Crystal, Space group, Theory, Remark, Result
SrCd2Br3Cl3, P31m, r2SCAN+D3, -, net moment 0.00 μB/formula unit
CuCd2AlTe4, #121, r2SCAN+rVV10, -, total magnetic moment 0.00 μB/formula unit
B2 CuBe, -, r²SCAN, -, net moment 0.00 μB per formula unit
nickel monophosphide (NiP), #36, r²SCAN, -, net moment 0.00 μB/formula unit
Mg2CuCd2P3, #44, r²SCAN, -, net moment 0.00 μB per formula unit
Mo4MnSiB2, #140, r²SCAN, -, total spin moment 0.00 μB per formula unit
LaFe2Ga2, #139, r2SCAN+rVV10, -, net magnetic moment 4.80 μB/formula unit
BiNiIrO6, #102, r2SCAN+U, -, magnetic moment 0.00 μB per formula unit
Rb2Ta2MoTeO12, #5, HSE, -, net moment 0.00 μB per formula unit
Sr2SiSeS3, P21, r²SCAN, -, magnetic moment 0.00 μB per formula unit
FeNi4Al3, #229, GGA-PBE, -, net moment per formula unit 0.00 μB
Li4MgWO6, #5, r2SCANh, -, magnetic moment per formula unit 0.00 μB
CaMgBi, #129, r2SCAN+rVV10, the magnetic order is undecided, total magnetic moment 0.9 μB/formula unit
Mg3VO4, #13, r²SCAN, -, net moment 0.00 μB per formula unit
Sr16MgGe14ReO48, #225, r2SCANh, the magnetic order is undecided, total magnetic moment per formula unit 1.00 μB
Pd2Pt5Zn, I4/mmm, r²SCAN, -, magnetic moment 0.00 μB/formula unit